Computed values

formula, symmetry, system, method, remark, result
CeNi9Si2, I41/amd, "Pt substituting for Ni (12-fold site), 1 in 18", r²SCAN+rVV10, doubtful: it includes the strain energy of another functional's geometry, substitution energy -0.62 eV
Ag2Al2In, "P4/mbm, tetragonal", -, r²SCAN, -, colour CIELAB (L*) 91; colour CIELAB (a*) 0.00; colour CIELAB (b*) -1; colour CIELAB (C*) 1
HoIn5Rh, "P4/mmm, tetragonal", -, r²SCAN, -, permittivity at 633 nm (ε1) -1.2; permittivity at 633 nm (ε2) 25
lithium dihydrogen arsenate (LiH2AsO4), "Pna21, orthorhombic", "(1 0 0) surface, outermost layer H (out of LiH2), subsurface O, O, As, 2 O, LiH2, LiH (out of LiH2) and O, from the bulk band edges", HSE06, -, surface ionization energy 8.80 eV
CeF8Rb3, "I4/mmm, tetragonal", -, r²SCAN, -, nearest neighbours (Ce–F) 2.27 Å; nearest neighbours (Rb–F) 2.84 Å
NbO8Sc2Ta, "Pnc2, orthorhombic", at 16 GPa, MACE-MPA-0 (machine-learned potential), -, volume 11.0 Å³/atom
O8Sr2Zr3, "C2/m, monoclinic", "nitrogen replacing oxygen, site 4i at 0.1 0 0.41", r²SCAN with HSE06 band edges, further charges may be stable, transition level below conduction band (+3/+2) 4.80 eV; transition level above valence band (+2/0) 1.39 eV; transition level below conduction band (+2/0) 4.12 eV; transition level above valence band (0/-1) 2.06 eV; transition level below conduction band (0/-1) 3.45 eV
Ag5Al2Ga, "Immm, orthorhombic", -, r²SCAN, -, calculated band gap 0.00 eV
TlCrO4Br, C2/m, -, r²SCAN, -, distance to the next valence band 0.31 eV
Se4SiSn2, "Cm, monoclinic", -, r²SCAN+rVV10, -, energy above hull 81 meV/atom; cohesive energy 3.63 eV/atom; density 4.68 g/cm³; formation energy with spin-orbit coupling -0.402 eV/atom
Ba2MgPt2Sn3, Cm, -, r²SCAN, -, elastic constant (C44) 47.7 GPa; elastic constant (C55) 22.8 GPa; elastic constant (C66) 20.9 GPa; elastic constant (C15) -1.5 GPa; elastic constant (C25) 4.4 GPa; elastic constant (C35) -0.8 GPa
Ba3O6Sb, "P21/c, monoclinic", -, HSE06, -, sizes of the largest moments within atomic spheres (O) 0.25 μB
Tb5Tl3, "I4/mcm, tetragonal", -, r²SCAN, -, mean Bader charge (Tb) 1.25 e; mean Bader charge (Tl) -2.04 e
LaSb3O9, Cmcm, -, r²SCAN, -, static dielectric constant 15.1
AgAu7In2Sn2, "I4/mmm, tetragonal", -, r²SCAN, -, reflectance (450 nm) 74 %; reflectance (550 nm) 82 %; reflectance (633 nm) 83 %; reflectance (650 nm) 83 %
"In0.125Ga0.875N/Al0.875Ga0.125N, coherently strained to (0001)-oriented GaN", -, -, HSE06 with spin–orbit coupling, this method failed a lab check: barrier for holes, hole barrier from the first layer into the second 0.633 eV
TlLuSe2, R-3m, at 300 K, r²SCAN+rVV10, -, frequency below which heat is carried (50%) 41 cm-1; frequency below which heat is carried (90%) 145 cm-1
Y0.233Ca0.767Ge, "Cmcm, orthorhombic", randomly substituted solid solution, r²SCAN, -, mixing energy 25.9 meV/atom; interaction parameter 0.290 eV per shared site; density 4.28 g/cm³; volume above Vegard's law -0.5 %
orthorhombic barium fluoride, "Pnma, orthorhombic", -, r²SCAN, -, electron mass (along b) 0.63 m_e; electron mass (along c) 0.88 m_e; electron mass (along a) 0.90 m_e
Ti4MoTe4, I4/m, (210) surface, PBEsol, -, work function 3.63 eV
Al2AuCo, "P4/mmm, tetragonal", -, r²SCAN, -, quadrupole coupling size (Al) 0.657 MHz; highest NQR line (Al) 0.197 MHz
Bi2KMg4Sb, "P4/mmm, tetragonal", -, SevenNet-l3i5 (machine-learned potential), -, lowest optical phonon at the zone centre (negative if imaginary) 25.75 cm⁻¹
Cs6Au2O, P21/c, -, r²SCAN, -, net spin moment (with spin-orbit coupling) 0.66 μB per formula unit
ThNCl, P4/nmm, -, r²SCAN, -, nearest neighbours (Th–N) 2.35 Å; nearest neighbours (Th–Cl) 3.21 Å